Computed values

Na4Ce3BiS8 in R-3m
functional: DFT-r2SCAN
magnetic moment: 1.00 μB/formula unit